Calculated properties

Nb2MnB2 (space group P4/mbm) by r²SCAN, for the best-conducting or the mean polarisation (remark: above a zero of ε1 at 0.49 eV that is too damped to count) => ħω_p of the lowest plasmon (most conductive polarisation or polarisation average) 22.62 eV
Hf2Zr2CN3 (space group R-3m) by r²SCAN, for the best-conducting or the mean polarisation (remark: above a zero of ε1 at 2.70 eV that is too damped to count) => ħω_p of the lowest plasmon (most conductive polarisation or polarisation average) 15.52 eV
Mg3Cu8Sn (space group R3m) by r²SCAN, for the best-conducting or the mean polarisation => ħω_p of the lowest plasmon (most conductive polarisation or polarisation average) 12.91 eV
Ti7TaC8 (space group Fm-3m) by r²SCAN, for the best-conducting or the mean polarisation (remark: above a zero of ε1 at 0.95 eV that is too damped to count) => ħω_p of the lowest plasmon (most conductive polarisation or polarisation average) 11.81 eV
Cr8Re (space group I4/mmm) by r²SCAN, for the best-conducting or the mean polarisation (remark: above a zero of ε1 at 0.58 eV that is too damped to count) => ħω_p of the lowest plasmon (most conductive polarisation or polarisation average) 15.98 eV